Crystal	Space group	Theory	Formation energy [eV per atom]
InFeF₆	R3̄	r2SCAN+U	-2.7
CdMgCs₂Br₆	Fm3̄m	HSE06 hybrid DFT	-1.6